DFT results

* KHC₃O₂ [P2₁/c]: r²SCAN per-atom electron population of the occupied K(3p) states 6.0, K 3p-band center vs. VBM (occupied states) -12.17 eV, per-atom electron population of the occupied H(1s) states 0.7, H 1s-band center vs. VBM (occupied states) -5.90 eV, per-atom electron population of the occupied C(2p) states 2.5, C 2p-band center vs. VBM (occupied states) -5.30 eV
* ScTiZnGa [F4̄3m]: r²SCAN Sc 3d contribution to N(EF) in states per eV per Sc atom 0.43, Ti 3d contribution to N(EF) in states per eV per Ti atom 0.81, Zn 3d contribution to N(EF) in states per eV per Zn atom 0.005, Ga 4s contribution to N(EF) in states per eV per Ga atom 0.022, Ga 4p contribution to N(EF) in states per eV per Ga atom 0.084
* Dy4MgRh [F-43m]: r²SCAN reflectance at 450 nm 57 %, reflectance at 550 nm 57 %, reflectance at 633 nm 54 %, reflectance at 650 nm 55 %
* Li₃CoMnO₅ [C2/m]: r2SCAN+U effective mass of electrons 49.00 m₀
* β-BaCu₄S₃: r2SCAN + SOC (remark: The undoped crystal's own electrons and holes change the coefficient by 10 μV/K or more up to 10¹⁸ per cm³ at 300 K, up to 10¹⁹ at 600 K and up to 10²⁰ at 900 K, and the second set's often at heavier doping and lower temperature too. Those values, of which some even have their sign reversed, hang on the gap, and on giving electrons and holes the same relaxation time. r2SCAN usually makes a gap too narrow. HSE06 gives these bands a gap of 0.88 eV) intrinsic electrical conductivity in the c direction divided by the relaxation time at 600 K 0.61 ×10¹⁸ per Ω m s, intrinsic electrical conductivity in the c direction divided by the relaxation time at 900 K 2.0 ×10¹⁸ per Ω m s
* TlTaS₃ [Pnma], Sᵢ: r2SCAN with HSE06 band edges (remark: further charges may be stable) zero-phonon energy for electron capture at a centre of charge +1 0.60 eV, lattice reorganization energy λ (e⁻ capture, initial q = +1) 0.54 eV, avg. phonon energy (e⁻ capture at q = +1) 30 meV, HR factor S, lower limit (e⁻ capture, charge state +1) 18.2, classical electron capture barrier for charge state +1 0.00 eV
* Gd3Si2O6Cl5 [C2/m]: r²SCAN energy separation to the next valence band of the same spin 0.00 eV
* Ba3Al2Zn [P4/mmm]: PET-OMAD-S (machine-learned potential) heat of formation -0.05 eV/atom